Calculated properties

Task: estimate the r²SCAN result for monoclinic MoRh2Pt2 (space group C2/m).
Answer: C11 451 GPa, C12 221 GPa, C13 183 GPa, C22 421 GPa, C23 224 GPa and C33 437 GPa